r²SCAN run on half-Heusler NiHfSi finished: volume of the unit cell = 190.3 Å³, number of atoms in the cell = 12
rVV10 run on monoclinic BiSc₂SbS₆ (No. 8) finished: cell volume V (20 atoms) = 474.2 Å³
MACE-MPA-0 (machine-learned potential) run on Cu2ZnIn2S5 (Cm) finished: unit cell volume = 432.2 Å³, number of atoms in the cell = 20
PET-MAD-S 1.6 (machine-learned potential) run on orthorhombic GeSi₂O₆ (No. 21) finished: cell volume = 261.4 Å³, number of formula units Z = 2
r²SCAN run on trigonal InAuCuSb (No. 156) finished: unit cell volume (Z = 1) = 82.72 Å³, volume per atom = 20.68 Å³
r2SCAN+U run on triclinic Mn₂Cu₅O₁₀ (No. 2) finished: conventional cell volume (Z = 1) = 197.5 Å³
r²SCAN run on monoclinic HfCrAgS₄ (No. 3) finished: unit-cell volume = 287.3 Å³, number of formula units Z = 2, volume per atom = 20.52 Å³
GGA-PBE run on PtNiSi2 (Pmn21) finished: unit cell volume (Z = 2) = 111.3 Å³
DFT-LDA run on orthorhombic MoW₂NbSi₈ (No. 65) finished: volume of the unit cell (Z = 2) = 321.7 Å³, volume per atom = 13.40 Å³
PET-OMAD-S (machine-learned potential) run on monoclinic V₂BiNaO₇ (No. 5) finished: volume of the conventional unit cell = 331.0 Å³, number of atoms in the cell = 22, volume per atom = 15.05 Å³
r2SCAN+rVV10 run on Ga4Al2Te3S3 (Cm) finished: cell volume = 621.1 Å³, number of formula units Z = 2
MACE-MPA-0+D3(BJ) (machine-learned potential) run on orthorhombic AlB₇N₈ (No. 44) (remark: doubtful: it relaxed to a cell whose proportions differ from the given one's by over 8%) finished: cell volume V = 337.5 Å³, number of formula units Z = 2, volume per atom = 10.55 Å³
r²SCAN run on trigonal ScNaSSe (No. 156) finished: cell volume (Z = 1) = 95.58 Å³
HSE12s run on orthorhombic Au₂Nb (No. 65) finished: conventional cell volume (6 atoms) = 102.4 Å³, volume per atom = 17.07 Å³
DFT-LDA run on trigonal GaBiLi₂O₄ (No. 164) finished: volume of the unit cell = 108.3 Å³, number of formula units Z = 1
r²SCAN run on HfZrO₄ (HZO) (No. 18) finished: conventional cell volume = 148.3 Å³, number of atoms in the cell = 12
r2SCAN+rVV10 run on monoclinic AlGa₂AsTe₃ (No. 8) finished: cell volume = 397.6 Å³, number of atoms in the cell = 14, volume per atom = 28.40 Å³
LDA+U run on tetragonal VTaAlScO₈ (No. 82) finished: unit-cell volume = 231.2 Å³, number of atoms in the cell = 24
GGA-PBEsol run on La2TeO6 (R-3) finished: unit cell volume (hexagonal axes, 27 atoms) = 383.7 Å³
PET-MAD-S 1.6 (machine-learned potential) run on orthorhombic AlGaCuTi (No. 47) finished: volume of the unit cell = 56.75 Å³, number of atoms in the cell = 4
HISS run on Cs4Zn2SnSi (Amm2) finished: unit cell volume (16 atoms) = 663.5 Å³
MACE-MPA-0 (machine-learned potential) run on orthorhombic In₂NiLaSi (No. 44) finished: cell volume (10 atoms) = 217.2 Å³, volume per atom = 21.72 Å³
r2SCAN+rVV10 run on Lu2RuNi3 (R-3m) finished: unit cell volume (hexagonal axes, 18 atoms) = 266.6 Å³, volume per atom = 14.81 Å³
GGA-PBEsol run on monoclinic In₂GeS (No. 8) finished: cell volume V (8 atoms) = 222.8 Å³, volume per atom = 27.85 Å³
rigid-ion Morse (force field) run on rhombohedral Al₃ScO₆ (No. 148) finished: volume of the conventional unit cell (hexagonal axes) = 554.4 Å³, number of formula units Z = 6, volume per atom = 9.241 Å³
GGA-PBE run on hexagonal ScCa₂Te₃ (No. 193) finished: volume of the conventional unit cell = 363.8 Å³, number of formula units Z = 2, volume per atom = 30.32 Å³
r²SCAN run on tetragonal CuGaTe₂ (copper gallium telluride) (No. 123) finished: volume of the conventional unit cell = 90.68 Å³, number of formula units Z = 1, volume per atom = 22.67 Å³
HSE run on monoclinic Ag₂TeS₃ (No. 9) finished: volume of the conventional unit cell = 584.9 Å³, number of formula units Z = 4
PET-MAD-S 1.6 (machine-learned potential) run on HfZrZnAg (P4mm) (remark: doubtful: it relaxed to a cell whose proportions differ from the given one's by over 8%) finished: unit cell volume = 76.38 Å³, number of atoms in the cell = 4
r²SCAN run on trigonal Y₂O₄ (No. 157) finished: cell volume (18 atoms) = 233.6 Å³
rev-vdW-DF2 run on tetragonal Pd₂CaSrSi₂ (No. 99) finished: volume of the unit cell = 129.0 Å³, number of formula units Z = 1, volume per atom = 21.49 Å³
r2SCAN+rVV10 run on ZnAu2SnTe4 (I-42m) finished: conventional cell volume (Z = 2) = 496.5 Å³